Task: estimate the r2SCAN with HSE06 band edges result for Ca on Ba's site in Ba2CaTeO6 in Fm-3m (in the growth that favours it most).
Answer: defect formation energy at the valence band maximum (q = +2) 0.63 eV, defect formation energy at the valence band maximum (q = -1) 5.77 eV and defect formation energy at the valence band maximum (q = -2) 10.09 eV

Q: What does r2SCAN with HSE06 band edges give for antisite zinc on the barium sublattice in ZnBaPF in P4/nmm (in the growth limit that most favours this defect)?
A: The defect formation energy at the valence band maximum (q = 0) is 2.44 eV, the defect formation energy at the valence band maximum (q = -1) is 3.82 eV and the defect formation energy at the valence band maximum (q = -2) is 5.05 eV.

Task: estimate the r2SCAN with HSE06 band edges result for a fluorine substitutional on oxygen in TiZrO₄ in P2/c (Wyckoff position 4g (0.24, 0.08, 0.59), chemical potential limit giving the lowest defect formation energy) (remark: further charges may be stable).
Answer: defect formation energy at the valence band maximum (q = +1) -3.58 eV and defect formation energy at the valence band maximum (q = 0) 0.32 eV

Q: What does r2SCAN+rVV10 with HSE06 band edges give for Co on Cd's site in Ag2CdSiTe4 in I-42m (in the growth that favours it most)?
A: The defect formation energy at the valence band maximum (q = +1) is 1.02 eV, the defect formation energy at the valence band maximum (q = 0) is 1.03 eV, the defect formation energy at the valence band maximum (q = -1) is 1.91 eV and the defect formation energy at the valence band maximum (q = -2) is 3.85 eV.

Task: estimate the r2SCAN with HSE06 band edges result for a sulfur substitutional on fluorine in AuLiF₄ in C2/c (Wyckoff position 8f (0.11, 0.1, 0.68), at the chemical potential limit most favorable to the defect).
Answer: defect formation energy at the valence band maximum (q = +3) 2.60 eV, defect formation energy at the valence band maximum (q = +2) 2.34 eV, defect formation energy at the valence band maximum (q = +1) 3.42 eV, defect formation energy at the valence band maximum (q = 0) 5.27 eV and defect formation energy at the valence band maximum (q = -1) 8.39 eV

Q: What does r2SCAN+rVV10 with HSE06 band edges give for interstitial hydrogen in ZnCdMg₂Se₄ in I-42m (in the growth limit that most favours this defect)?
A: The defect formation energy at the valence band maximum (q = +1) is 0.39 eV and the defect formation energy at the valence band maximum (q = -1) is 3.88 eV.

Q: What does r2SCAN+rVV10 with HSE06 band edges give for antisite yttrium on the scandium sublattice in ScYSe₃ in C2/m (2d site at (0, 0.5, 0.5), at the chemical potential limit giving the lowest defect formation energy)?
A: The defect formation energy at the valence band maximum (q = 0) is -0.05 eV.

Task: estimate the r2SCAN with HSE06 band edges result for a silver substitutional on mercury in Hg₂P₂O₇·2H₂O in P-1 (Wyckoff position 2i (0.19, 0.23, 0.02), chemical potentials set by the decomposition products).
Answer: defect formation energy at the valence band maximum (q = +1) 0.19 eV, defect formation energy at the valence band maximum (q = 0) 0.88 eV and defect formation energy at the valence band maximum (q = -1) 2.81 eV

Task: estimate the r2SCAN with HSE06 band edges result for S on As's site in ZnGa4As4S in R3m (site 3a at 0 0 0.95, in the growth that favours it most).
Answer: defect formation energy at the valence band maximum (q = +1) -0.44 eV, defect formation energy at the valence band maximum (q = 0) 0.97 eV and defect formation energy at the valence band maximum (q = -1) 3.09 eV

Task: estimate the r2SCAN with HSE06 band edges result for a nickel substitutional on magnesium in ilmenite TiMgO₃ (in the growth limit that most favours this defect) (remark: further charges may be stable).
Answer: defect formation energy at the valence band maximum (q = +4) -3.83 eV, defect formation energy at the valence band maximum (q = +3) -2.93 eV, defect formation energy at the valence band maximum (q = +2) -3.15 eV, defect formation energy at the valence band maximum (q = +1) -1.57 eV, defect formation energy at the valence band maximum (q = 0) 0.07 eV and defect formation energy at the valence band maximum (q = -1) 4.64 eV

Task: estimate the r2SCAN+rVV10 with HSE06 band edges result for a barium substitutional on rubidium in RbSbS₂ in P-1 (2i site, fractional coordinates 0.17, 0.44, 0.35, growth regime where this defect forms most readily).
Answer: defect formation energy at the valence band maximum (q = +1) -1.16 eV

Q: What does r2SCAN+rVV10 with HSE06 band edges give for a missing antimony atom in Al₂InSb₃ in Cc (4a site (0.13, 0.09, 0.39), most favorable growth conditions for the defect)?
A: The defect formation energy at the valence band maximum (q = -3) is 5.49 eV.

Q: What does r2SCAN with HSE06 band edges give for O vacancy in CaWO4 in I41/a (in the growth that favours it most) (remark: further charges may be stable)?
A: The defect formation energy at the valence band maximum (q = +2) is -3.84 eV, the defect formation energy at the valence band maximum (q = +1) is -1.43 eV and the defect formation energy at the valence band maximum (q = 0) is 2.20 eV.

Q: What does r2SCAN with HSE06 band edges give for Cr on Mg's site in BaMgAsF in P4/nmm (in the growth that favours it most)?
A: The defect formation energy at the valence band maximum (q = +1) is -0.30 eV, the defect formation energy at the valence band maximum (q = 0) is 0.50 eV and the defect formation energy at the valence band maximum (q = -1) is 1.81 eV.

Q: What does r2SCAN with HSE06 band edges give for a native oxygen interstitial in PrNaO₂ in I4₁/amd (in the growth limit that most favours this defect)?
A: The defect formation energy at the valence band maximum (q = +2) is 1.43 eV, the defect formation energy at the valence band maximum (q = +1) is 1.60 eV, the defect formation energy at the valence band maximum (q = 0) is 1.32 eV, the defect formation energy at the valence band maximum (q = -1) is 4.22 eV and the defect formation energy at the valence band maximum (q = -2) is 6.60 eV.

Q: What does r2SCAN+rVV10 with HSE06 band edges give for S on Se's site in W2SeS3 in Pm (in the growth that favours it most)?
A: The defect formation energy at the valence band maximum (q = 0) is -0.04 eV.

Q: What does r2SCAN with HSE06 band edges give for Sb on Te's site in Be5Te3Se2 in I-4m2 (site 2c at 0 0.5 0.25, in the growth that favours it most) (remark: further charges may be stable)?
A: The defect formation energy at the valence band maximum (q = 0) is 1.08 eV and the defect formation energy at the valence band maximum (q = -1) is 1.92 eV.

Q: What does r2SCAN with HSE06 band edges give for O vacancy in In2O(PO4) in P-1 (site 2i at 0.26 0.99 0.04, in the growth that favours it most) (remark: further charges may be stable)?
A: The defect formation energy at the valence band maximum (q = +2) is -2.67 eV, the defect formation energy at the valence band maximum (q = +1) is -0.68 eV and the defect formation energy at the valence band maximum (q = 0) is 1.07 eV.

Task: estimate the r2SCAN with HSE06 band edges result for a strontium substitutional on lanthanum in LaHPo in P-6m2 (in the growth limit that most favours this defect) (remark: further charges may be stable).
Answer: defect formation energy at the valence band maximum (q = +1) 0.99 eV and defect formation energy at the valence band maximum (q = -1) 2.69 eV

Q: What does r2SCAN+rVV10 with HSE06 band edges give for a missing silicon atom in BiSiTe₃ in R-3 (in the growth limit that most favours this defect) (remark: further charges may be stable)?
A: The defect formation energy at the valence band maximum (q = +2) is 1.63 eV, the defect formation energy at the valence band maximum (q = +1) is 1.30 eV, the defect formation energy at the valence band maximum (q = 0) is 1.37 eV, the defect formation energy at the valence band maximum (q = -2) is 1.76 eV, the defect formation energy at the valence band maximum (q = -3) is 2.81 eV and the defect formation energy at the valence band maximum (q = -4) is 4.04 eV.

Task: estimate the r2SCAN with HSE06 band edges result for a magnesium substitutional on gallium in GaCuSeS in I2₁2₁2₁ (in the growth limit that most favours this defect).
Answer: defect formation energy at the valence band maximum (q = 0) 0.97 eV and defect formation energy at the valence band maximum (q = -1) 1.03 eV

Task: estimate the r2SCAN with HSE06 band edges result for a missing mercury atom in ZnHgS₂ in Cm (2a site (0, 0, 0), most favorable growth conditions for the defect) (remark: further charges may be stable).
Answer: defect formation energy at the valence band maximum (q = +4) 0.88 eV, defect formation energy at the valence band maximum (q = +2) 0.94 eV, defect formation energy at the valence band maximum (q = 0) 1.82 eV and defect formation energy at the valence band maximum (q = -2) 3.01 eV

Q: What does r2SCAN+rVV10 with HSE06 band edges give for a nickel substitutional on copper in stannite-type CdCu₂GeTe₄ (in the growth limit that most favours this defect) (remark: further charges may be stable)?
A: The defect formation energy at the valence band maximum (q = 0) is 0.78 eV and the defect formation energy at the valence band maximum (q = -1) is 1.52 eV.

Q: What does r2SCAN with HSE06 band edges give for a missing barium atom in WCaBa₂O₆ in I4/m (in the growth limit that most favours this defect) (remark: further charges may be stable)?
A: The defect formation energy at the valence band maximum (q = +4) is 2.28 eV, the defect formation energy at the valence band maximum (q = 0) is 3.59 eV, the defect formation energy at the valence band maximum (q = -1) is 4.22 eV and the defect formation energy at the valence band maximum (q = -2) is 5.43 eV.

Q: What does r2SCAN with HSE06 band edges give for a missing sulfur atom in Cu₂SiSeS₂ in Imm2 (in the growth limit that most favours this defect)?
A: The defect formation energy at the valence band maximum (q = 0) is 1.61 eV, the defect formation energy at the valence band maximum (q = -1) is 2.96 eV and the defect formation energy at the valence band maximum (q = -2) is 4.84 eV.

Task: estimate the r2SCAN with HSE06 band edges result for interstitial chlorine in 2H-AlN (in the growth limit that most favours this defect).
Answer: defect formation energy at the valence band maximum (q = 0) 9.05 eV

Task: estimate the r2SCAN with HSE06 band edges result for an aluminum substitutional on germanium in Ca₂Ge₇O₁₆ in P-4b2 (Wyckoff position 4g (0.37, 0.87, 0), chemical potential limit giving the lowest defect formation energy).
Answer: defect formation energy at the valence band maximum (q = -1) 3.38 eV

Q: What does r2SCAN with HSE06 band edges give for interstitial Cu in Ag7PS6 in P213 (in the growth that favours it most) (remark: further charges may be stable)?
A: The defect formation energy at the valence band maximum (q = +1) is -0.36 eV and the defect formation energy at the valence band maximum (q = -1) is 3.50 eV.

Q: What does r2SCAN+rVV10 with HSE06 band edges give for Br on Se's site in BaB2Se4 in Cccm (site 8l at 0.25 0.89 0, in the growth that favours it most)?
A: The defect formation energy at the valence band maximum (q = +1) is 0.51 eV, the defect formation energy at the valence band maximum (q = 0) is 2.50 eV and the defect formation energy at the valence band maximum (q = -1) is 5.52 eV.

Task: estimate the r2SCAN+rVV10 with HSE06 band edges result for an iodine substitutional on selenium in PdSe₂ in P2₁/c (in the growth limit that most favours this defect).
Answer: defect formation energy at the valence band maximum (q = +1) 1.54 eV, defect formation energy at the valence band maximum (q = 0) 2.01 eV and defect formation energy at the valence band maximum (q = -1) 2.83 eV

Task: estimate the r2SCAN with HSE06 band edges result for antisite sulfur on the selenium sublattice in Zn₂SeS in R3m (in the growth limit that most favours this defect).
Answer: defect formation energy at the valence band maximum (q = 0) 0.02 eV

Q: What does r2SCAN+rVV10 with HSE06 band edges give for a missing tellurium atom in CdMgTeSe in R3m (in the growth limit that most favours this defect)?
A: The defect formation energy at the valence band maximum (q = +2) is 0.57 eV, the defect formation energy at the valence band maximum (q = +1) is 1.28 eV, the defect formation energy at the valence band maximum (q = 0) is 1.17 eV, the defect formation energy at the valence band maximum (q = -1) is 3.06 eV and the defect formation energy at the valence band maximum (q = -2) is 4.85 eV.